Simulation summary

MoSeS in No. 164, point defect N<sub>Se</sub>, in the growth limit that most favours this defect by r2SCAN+rVV10 with HSE06 band edges -> formation energy with Fermi level at valence band top (charge 0) 1.39 eV, formation energy with Fermi level at valence band top (charge -1) 1.56 eV